| Compound | Symmetry | System | Method | Remark | Surface energy [J/m2] |
|---|---|---|---|---|---|
| Ag3Sn | I4/mmm | (001) surface, half a layer of AgSn termination above 2 Ag | DFT (r2SCAN) | - | 0.89 |
| LaCrAs2 | R-3m | (11-20) surface, film thickness 8.0 Å | r²SCAN+rVV10 | - | 1.30 |
| Mg2TiO3 | P63/mmc | (10-10) surface | DFT (r2SCAN) | - | 1.56 |
| La3Te2S | P-3m1 | (10-12) surface | r²SCAN+rVV10 | - | 0.62 |
| Ru3Si7 | Im-3m | (111) surface | DFT-PBEsol | - | 1.51 |
| In2GaTe3 | I4/mmm | (100) surface, 4.3 Å film | DFT (r2SCAN) | - | 0.18 |
| La4AuIn12 | Im-3m | (111) surface | DFT (r2SCAN) | - | 0.78 |
| ordered Ba0.25Sr0.75AgBi | P2/m | (11-1) surface | r²SCAN+rVV10 | - | 0.69 |
| tetragonal Rb2TeI6 | P4/mnc | (101) surface, ending in I over RbI | r²SCAN+rVV10 | - | 0.14 |
| Zr2OsPtSb2 | P-4m2 | (100) surface | DFT-PBEsol | may be polar | 1.77 |
| ferroelectric orthorhombic HfO2 | - | (110) surface | DFT (r2SCAN) | - | 1.76 |
| AgTi3S6 | P-31c | (2-1-14) surface, 3 S termination above AgTi3 | DFT (r2SCAN) | - | 0.35 |
| Pr2Ni3Ge5 | Ibam | (021) surface, without spin polarization | DFT (r2SCAN) | - | 1.15 |
| tetragonal GeP | - | (110) surface, film thickness 7.5 Å | PET-MAD-S 1.6 (machine-learned potential) | - | 0.60 |
| KNa2As | Fm-3m | (111) surface | r²SCAN+rVV10 | - | 0.41 |
| InSn2Sb | Pmmn | (021) surface | r²SCAN+rVV10 | perhaps lowered by a distortion | 0.60 |
| HfTi2GeO8 | Immm | (001) surface, film thickness 9.8 Å | BEEF-vdW | doubtful: it includes the strain energy of another functional's geometry | 0.81 |
| Bi3GeS6 | Cmc21 | (021) surface | r²SCAN+rVV10 | - | 0.30 |
| Ba3ZnRu2O9 | P63/mmc | (0001) surface, ending in half a plane of Zn over 3 O | DFT (r2SCAN) | - | 0.97 |
| V3Mo8 | C2/m | (100) surface, film thickness 9.4 Å | hybrid DFT (HSE06) | doubtful: it includes the strain energy of another functional's geometry | 3.47 |
| Y6Al2C | Fm-3m | (110) surface | DFT (r2SCAN) | - | 1.29 |
| Sm3MnAlS7 | P63 | (10-10) surface, half a layer of Mn termination above 2 S | DFT (r2SCAN) | - | 0.73 |
| Ti2MoAu | P4/mmm | (110) surface, film thickness 6.8 Å | MACE-MPA-0 (machine-learned potential) | - | 1.86 |
| Gd3Zn11 | Immm | (123) surface | DFT (r2SCAN) | - | 1.20 |
| Ti2VGa | Fm-3m | (331) surface | DFT (r2SCAN) | - | 1.99 |
| Ni4Si5 | P63/mmc | (10-10) surface, no spin | DFT (r2SCAN) | - | 1.51 |
| FeIr2Pt | I-4m2 | (100) surface, film thickness 7.6 Å | PET-OMat-S (machine-learned potential) | - | 2.47 |
| Ca5Pd2 | C2/c | (100) surface, Ca termination above Pd | DFT (r2SCAN) | - | 0.59 |
| AlHfTe3 | R-3 | (01-15) surface | r²SCAN+rVV10 | - | 0.30 |
| Ir3Rh | P63/mmc | (0001) surface, film thickness 4.4 Å | DFT-PBEsol | - | 2.56 |
| ordered Hf0.5Zr0.5Si | Amm2 | (111) surface | DFT (r2SCAN) | - | 1.60 |
| Li2Ag8Pb5Mg5S20 | C2 | (011) surface | r²SCAN+rVV10 | may be polar | 0.54 |